Q: What does PBEsol give for A-type O3Y2 (-3% uniaxial strain along [11-20], other dimensions held)?
A: The computed band-gap energy is 4.25 eV.
Measurements on unstrained O3Y2 (cubic, Ia-3) find a band gap of 5.6 eV.

Task: estimate the r2SCAN result for Mg4SnSe2Te3 (R3m) (+1% biaxial strain in the (0001) plane) (remark: without LO-TO splitting).
Answer: highest optical phonon frequency at Γ 285 cm⁻¹

Task: estimate the HSE06 result for a random solid solution of GaRhO3 (No. 167).
Answer: computed fundamental gap including spin–orbit effects 3.14 eV

Task: estimate the r2SCAN result for MgO6PtTe (No. 163).
Answer: per-atom electron population of the occupied Pt(5d) states 7.6, Pt 5d-band center vs. VBM (occupied states) -3.69 eV, per-atom electron population of the occupied Te(5s) states 0.8, Te 5s-band center vs. VBM (occupied states) -10.11 eV, per-atom electron population of the occupied Te(5p) states 1.2 and Te 5p-band center vs. VBM (occupied states) -6.28 eV

Task: estimate the r2SCAN+rVV10 result for C8H18N2NiO6 (No. 4).
Answer: effective density of states in the valence band at 300 K 4.3e+20 per cm³, energy separation to the next valence band of the same spin 0.00 eV and energy distance to the opposite-spin VBM 0.22 eV

Task: estimate the r2SCAN with HSE06 band edges result for a Vac(O) center in CaO5Te2 (No. 14) (site 4e at 0.48 0.61 0.09, in the growth that favours it most) (remark: further charges may be stable).
Answer: defect formation energy at the valence band maximum (q = +2) -3.40 eV, defect formation energy at the valence band maximum (q = +1) -0.85 eV and defect formation energy at the valence band maximum (q = 0) 1.21 eV

Q: What does r2SCAN give for W2B3 (Imm2)?
A: The ρλ along the worst axis is 12.1 ×10⁻¹⁶ Ω m².

Q: What does Boltzmann equation in PET-MAD, on a structure that the potential relaxed and DFT didn't give for tin germanide (Sn19Ge4) (No. 217) (temperature: 300)?
A: The mean lattice thermal conductivity κ_L at 300 K (BTE, machine learning potential) is 4.69 W/m·K, the κ_ph at 300 K along the most thermally conductive direction, from the BTE using a machine learning potential (MLP) is 4.69 W/m·K, the phonon thermal conductivity κ_ph in the direction where it is lowest, from the Boltzmann equation with an ML potential at 300 K is 4.69 W/m·K, the ratio of maximum to minimum directional lattice thermal conductivity at 300 K from the Boltzmann transport equation with a machine learning interatomic potential is 1.00, the mean lattice contribution to the thermal conductivity at 300 K with all elements monoisotopic (Boltzmann equation, machine-learnt potential) is 4.76 W/m·K and the MLIP-predicted mean relative line width of the phonon modes at 300 K from the Peierls-Boltzmann equation is 1.07 %.

Task: estimate the r2SCAN+rVV10 result for RbCuMgS2 (Cmme).
Answer: E_f -1.19 eV atom⁻¹

Q: What does r2SCAN give for CoAgZn2 intermetallic (No. 123) (remark: With all its spins parallel, the crystal lies 89 meV per spin above this order in r2SCAN, which is far less than in the model. So its spins don't follow the model, and none of these values can be relied on)?
A: The mean-field critical temperature is 675 K, the paramagnetic Curie temperature θ_p is -875 K, the spin-wave bandwidth is 292 meV and the speed of the fastest magnons is 98 km s⁻¹.

Q: What does r2SCAN+rVV10 give for BrCsF (No. 139)?
A: The electron DOS mass m_de is 2.0 mₑ, the electron effective density of states (Nc) at 300 K is 7.2e+19 per cm³, the energy distance from the lowest conduction band to the next is 2.48 eV, the effective hole mass is 3.1 mₑ, the m_h* (DOS) is 9.5 mₑ and the effective density of states in the valence band at 300 K is 7.3e+20 per cm³.

Q: What does r2SCAN+rVV10 give for C10H10N2O4 (No. 14)?
A: The computed lowest direct bandgap is 2.28 eV.